Simulation summary

triclinic LiSiSe₂ [P-1] / r2SCAN / G-modulus 15 GPa / modulus of elasticity in tension 36 GPa
orthorhombic CsUZrTe₅ [Pmma] / r²SCAN+rVV10 / size of the Zr NMR quadrupolar coupling C_Q 25.2 MHz / highest nuclear quadrupole resonance frequency of zirconium 7.53 MHz
orthorhombic Zr₃RhGa₃ [Cmcm] / r2SCAN / calculated electronic band gap 0.0 eV
MnPtAl [P63/mmc], u: 3.0, double counting: fixed, bands: pbesol, kelvin: 600 / PBEsol+DMFT at 600 K with U = 3 eV and a fixed double counting, paramagnetic / charge gap of the paramagnetic DMFT solution 0.0 eV / largest long-time local moment (z component, paramagnetic DMFT) 3.51 μB / highest DMFT-calculated instantaneous local moment along the quantization axis 3.68 μB
GdZnAsO [P4/nmm] / r2SCAN / G-modulus 41 GPa / modulus of elasticity in tension 105 GPa
ordered Hf₀.₅Zr₀.₅O₂ [Pc], Ta–Sr complex (Ta_Hf–Sr_Hf), compositionally ordered alloy / HSE06 / trap level E_t − E_v (-1/-2) 5.01 eV / trap depth E_c − E_t (-1/-2) 0.58 eV / trap level E_t − E_v (-2/-3) 5.28 eV / trap depth E_c − E_t (-2/-3) 0.30 eV
Ba4InTaO8 [Cmmm], holes / r²SCAN+SOC / Seebeck coefficient α for a doping density of 1e+18/cm³ at 600 K 799 μV K⁻¹ / Seebeck coefficient α for a doping density of 1e+19/cm³ at 600 K 601 μV K⁻¹ / Seebeck coefficient α for a doping density of 1e+20/cm³ at 600 K 405 μV K⁻¹ / Seebeck coefficient α for a doping density of 1e+21/cm³ at 600 K 222 μV K⁻¹
MgAu (100) [Pm-3m]/MgMoO₄ (110) [C2/m] interface / r²SCAN+rVV10 / shortest interatomic distance across the interface 1.98 Å / interface dipole 0.10 eV
rhombohedral FrBiF₆ [R-3] / r2SCAN / formation energy relative to the convex hull 0.0 meV atom⁻¹ / D_calc 5.77 g/cc / E_form (SOC) -2.327 eV atom⁻¹
monoclinic CaIn₂F₈ [C2/m], 300 K / r2SCAN / phonon frequency at which cumulative κ_lat reaches 50% of the total 49 cm^-1 / phonon frequency at which cumulative κ_lat reaches 90% of the total 196 cm^-1
alpha-La₂S₃ / r²SCAN+rVV10 / closest La–S contact distance 2.87 Å
HgSe2 [P3121], temperature: 600, bands: hse06, carriers: electrons, doping: 19 / AMSET without the carriers' screening of phonons (r²SCAN's bands fitted to HSE06's, with spin-orbit coupling) / μ_e (AMSET, 600 K) 9 cm2/V·s / electron mobility μ_e at 600 K along the second-highest-mobility axis (AMSET) 9 cm2/V·s / polar optical phonon (POP) fraction of intrinsic electron scattering at 600 K 94 % / Fröhlich scattering rate for electrons in the pristine material at 600 K 151.2 per ps / AMSET carrier mobility at an n-type doping level of 10¹⁹ cm⁻³ and T = 600 K 8 cm2/V·s / AMSET n-type conductivity at 600 K for n = 10¹⁹ cm⁻³ 13 S/cm
AgCuAl2S4 [I-42m] / r2SCAN / electron band mass 0.26 m_0
trigonal TlHgIrF₆ [P-31c] / r2SCAN / electron band mass 1.90 m_0
tetragonal Mg₅Ag₄In₄ [I4/m] / r2SCAN / width of the energy range where the principal components of Re ε differ in sign 0.00 eV / average interband ε₂ between 800 and 2500 nm 64
monoclinic ordered Zr₀.₅Ti₀.₅O₂ [P2/c], Zr antisite on the Ti site (Zr_Ti) / HSE06 / trap level E_t − E_v (+2/0) 0.63 eV / trap depth E_c − E_t (+2/0) 4.11 eV